DFT results

VH₂P₃O₁₀ in P2₁/c by r²SCAN+U → avg. Bader charge (V) 2.08 e, avg. Bader charge (H) 0.67 e, avg. Bader charge (P) 3.89 e, avg. Bader charge (O) -1.51 e
V₁₂NiGa₃ in Pmmm by r2SCAN → avg. Bader charge (V) 0.42 e, avg. Bader charge (Ni) -1.47 e, avg. Bader charge (Ga) -1.19 e